DFT results

Task: estimate the r2SCAN result for MgPa$_2$Sb$_2$N$_2$ in C2/m.
Answer: average Bader volume of Pa 19.5 Å3, average Bader volume of Mg 5.7 Å3, average Bader volume of Sb 35.2 Å3 and average Bader volume of N 13.5 Å3

Task: estimate the r2SCAN result for AlMg$_6$Ca in Amm2.
Answer: average Bader volume of Ca 15.6 Å3, average Bader volume of Mg 20.3 Å3 and average Bader volume of Al 50.3 Å3

Task: estimate the r2SCAN result for Cr$_2$Ce$_2$Si$_2$C in C2/m.
Answer: average Bader volume of Ce 20.4 Å3, average Bader volume of Cr 13.0 Å3, average Bader volume of Si 22.3 Å3 and average Bader volume of C 14.6 Å3

Q: What does r2SCAN give for AlTl$_2$LiCl$_6$ in Fm-3m?
A: The average Bader volume of Li is 3.8 Å3, the average Bader volume of Tl is 29.6 Å3, the average Bader volume of Al is 4.2 Å3 and the average Bader volume of Cl is 27.9 Å3.